First-principles data

Calculations on Ni3Pt2CoSi6 (P4mm, No. 99) with DFT-PBEsol yield a spectral reflectance at 589 nm of 50.54 %, a 589 nm refractive index of 3.527, a k at 589 nm of 2.833, a 193 nm refractive index of 1.869 and a k at 193 nm of 2.519. Calculations on In2Au3Pd3 (Pmmm, No. 47) (ε_[001] = -1%, uniaxial) with DFT-PBEsol yield a spectral reflectance at 589 nm of 60.91 %, a 589 nm refractive index of 2.366, a k at 589 nm of 3.589, a 193 nm refractive index of 1.520 and a k at 193 nm of 1.800. With DFT (LDA), we obtain for AlLaSe2 (Cm, No. 8) (6 GPa) a spectral reflectance at 589 nm of 49.83 %, a 589 nm refractive index of 3.336, a k at 589 nm of 2.792, a 193 nm refractive index of 1.905 and a k at 193 nm of 2.380. Calculations on Ga2Al4As3Bi3 (P3m1, No. 156) with DFT-r2SCAN yield a spectral reflectance at 589 nm of 39.15 %, a 589 nm refractive index of 4.114, a k at 589 nm of 0.942, a 193 nm refractive index of 1.020 and a k at 193 nm of 2.428. With DFT-PBEsol, we obtain for Ag2GeSTe2 (Cmc21) a spectral reflectance at 589 nm of 29.98 %, a 589 nm refractive index of 2.906, a k at 589 nm of 1.159, a 193 nm refractive index of 1.534 and a k at 193 nm of 1.944. With MGGAC, we obtain for PbCd2Se2Te (P3m1, No. 156) a spectral reflectance at 589 nm of 27.38 %, a 589 nm refractive index of 3.170, a k at 589 nm of 0.272, a 193 nm refractive index of 1.525 and a k at 193 nm of 1.395. Calculations on SnInAu6 (Cmmm, No. 65) with DFT-r2SCAN yield a spectral reflectance at 589 nm of 74.06 %, a 589 nm refractive index of 1.686, a k at 589 nm of 4.333 and a k at 193 nm of 1.765. Calculations on Ni2LaAsN (Cmcm, No. 63) with DFT-PBEsol yield a spectral reflectance at 589 nm of 44.09 %, a 589 nm refractive index of 2.531, a k at 589 nm of 2.375, a 193 nm refractive index of 2.180 and a k at 193 nm of 1.567. With DFT-PBEsol, we obtain for RuO2 (P42/mnm, No. 136) (remark: doubtful: two programs disagree under PBEsol) a spectral reflectance at 589 nm of 43.05 %, a k at 589 nm of 1.406 and a k at 193 nm of 1.276. With rev-vdW-DF2, we obtain for Al2CdGeO6 (P-3m1, No. 164) a spectral reflectance at 589 nm of 10.67 %, a 589 nm refractive index of 1.968, a k at 589 nm of 0.050, a 193 nm refractive index of 2.183 and a k at 193 nm of 0.530.